Simulation summary

compound & system & theory & ΔEf(q = +1) with the Fermi energy at the VBM [eV] & ΔEf(q = -1) with the Fermi energy at the VBM [eV] \\
\hline
HP2-silicon disulfide & H interstitial, at the chemical potential limit most favorable to the defect & r2SCAN with HSE06 band edges & -0.38 & 4.30 \\